Simulation summary

| compound | symmetry | lab value | functional | result |
|---|---|---|---|---|
| rhombohedral BaCaIrGa | R3m | - | r²SCAN+rVV10 | magnitude of e²qQ/h at the Ca site 0.232 MHz; position of the highest-frequency peak in the calcium NQR spectrum 0.050 MHz; Vzz(Ga) 12.8 ×10²¹ V/m²; EFG asymmetry parameter η at the Ga site 0.00; magnitude of e²qQ/h at the Ga site 53.0 MHz; position of the highest-frequency peak in the gallium NQR spectrum 26.5 MHz |
| Al2SiO5 | Pnnm | formation enthalpy -2588.8 kJ/mol (andalusite, 298 K) | the RPA on formation and cohesion (on r²SCAN's orbitals) | formation energy in the random phase approximation -3.28 eV/atom; cohesive energy E_coh from ACFDT-RPA 6.18 eV/atom |
| tetragonal Mo2Si | I4/mcm | - | r²SCAN | ρ 8.44 g/cm³; ΔE vs. competing phases 61 meV per atom; cohesive energy 5.62 eV/atom; total DOS at the Fermi energy 0.72 per eV per atom |
| NaTlCaCl4 | Imma | - | r²SCAN+rVV10 shifted to the HSE06 gap | energy at which direct absorption first reaches 1 per micrometre 5.37 eV; calculated absorption onset energy minus bandgap 0.16 eV; energy at which direct absorption first reaches 10 per micrometre 5.47 eV; α at 589 nm (direct transitions only) 0.00 per μm; limiting efficiency of a 0.5-micrometre-thick solar cell based on the direct absorption spectrum 0.0 % |